{"formula": "ScCo3B2", "sg": "P6/mmm", "xc": "TM", "unit-cell volume [Å³]": 59.99, "number of atoms in the cell": 6}
{"formula": "BaP₂Zr", "sg": "R3̄m", "xc": "r2SCAN+SOC", "volume of the unit cell (hexagonal axes, Z = 3) [Å³]": 300.0, "volume per atom [Å³]": 25.00}
{"formula": "Ge₂HfO₈Zr", "sg": "I4̄", "xc": "GGA-PBE", "unit cell volume [Å³]": 256.5, "number of atoms in the cell": 24}
{"formula": "Ni₂Sc₂SnTe", "sg": "R3m", "xc": "PET-OMat-S (machine-learned potential)", "unit cell volume (hexagonal axes, Z = 3) [Å³]": 345.9, "volume per atom [Å³]": 19.22}
{"formula": "Eu₄MgSr", "sg": "P4/mmm", "xc": "GGA-PBEsol", "cell volume V (6 atoms) [Å³]": 225.2}
{"formula": "CoIrBe2", "sg": "Fm-3m", "xc": "r2SCAN meta-GGA", "unit-cell volume (Z = 4) [Å³]": 157.8}
{"formula": "F₆HNaOTe", "sg": "P1", "xc": "r2SCAN+rVV10", "conventional cell volume [Å³]": 140.2, "number of atoms in the cell": 10}
{"formula": "Ge₁₁O₄₈PbTi₁₂", "sg": "Cmmm", "xc": "r2SCAN meta-GGA", "cell volume [Å³]": 1459, "number of formula units Z": 2}
{"formula": "delafossite copper indium oxide", "sg": "R3̄m", "xc": "AM05", "unit cell volume (hexagonal axes) [Å³]": 164.4, "number of formula units Z": 3}
{"formula": "Pd₄STe₇", "sg": "R3", "xc": "GGA-PBE", "unit-cell volume (hexagonal axes) [Å³]": 869.5, "number of formula units Z": 3}
{"formula": "SbTeO", "sg": "I4/mmm", "xc": "mBEEF", "unit cell volume (12 atoms) [Å³]": 262.9, "volume per atom [Å³]": 21.91}
{"formula": "BaCaHfO₆Zr", "sg": "Pmmm", "xc": "GGA-PBEsol", "unit-cell volume [Å³]": 140.6, "number of formula units Z": 1}
{"formula": "Cu₂HgPbS₄", "sg": "I4̄2m", "xc": "r2SCAN+rVV10", "unit-cell volume (16 atoms) [Å³]": 349.7}
{"formula": "GePdSiV", "sg": "Pmn2₁", "xc": "PET-OMat-S (machine-learned potential)", "unit cell volume [Å³]": 120.5, "number of atoms in the cell": 8}
{"formula": "GeO₆Si₂", "sg": "C2", "xc": "PET-OMAD-S (machine-learned potential)", "conventional cell volume [Å³]": 235.7, "number of formula units Z": 2, "volume per atom [Å³]": 13.10}
{"formula": "GeLa₂Lu₂OSi", "sg": "Cmcm", "xc": "SevenNet-l3i5 (machine-learned potential)", "unit cell volume (Z = 4) [Å³]": 649.8, "volume per atom [Å³]": 23.21}